Computed values

Ag₂P₂O₇ (C2/c, no. 15); r²SCAN; volume of the conventional unit cell (44 atoms): 592.2 Å³; volume per atom: 13.46 Å³
RbNiU2S4 (Cmcm); r²SCAN; volume of the conventional unit cell (Z = 4): 743.7 Å³
ordered Mg₀.₅Zn₀.₅O (R3̄m, no. 166); GGA-PBEsol; volume of the conventional unit cell (hexagonal axes): 114.3 Å³; number of atoms in the cell: 12; volume per atom: 9.526 Å³
Ni₄GeO₆ (C2/m, no. 12); r2SCAN+U; volume of the conventional unit cell (22 atoms): 213.6 Å³
Zr2GeBiTe2 (P-4m2); rev-vdW-DF2; volume of the conventional unit cell (Z = 1): 144.2 Å³
alpha-TeO₂; r²SCAN; volume of the conventional unit cell (Z = 4): 180.8 Å³
Al₄SnSb₂Te (I4̄2m, no. 121); PET-OMAD-S (machine-learned potential); volume of the conventional unit cell: 472.1 Å³; number of atoms in the cell: 16
Hf₂TaV₃C₄ (hafnium tantalum vanadium carbide) (P3̄m1, no. 164); MACE-MPA-0 (machine-learned potential); volume of the conventional unit cell: 127.0 Å³; number of formula units Z: 1
LuScAlN3 (Imm2); PET-OMat-S+D3(BJ) (machine-learned potential); volume of the conventional unit cell (12 atoms): 132.0 Å³; volume per atom: 11.00 Å³
fluorite-type NiSi₂; r²SCAN; volume of the conventional unit cell (12 atoms): 156.0 Å³
Tc₆CoIr₃ intermetallic (P2₁/m, no. 11); r²SCAN; volume of the conventional unit cell: 275.6 Å³; number of formula units Z: 2
Si4C3Ge (P63mc); SCAN; volume of the conventional unit cell: 202.1 Å³; number of atoms in the cell: 16; volume per atom: 12.63 Å³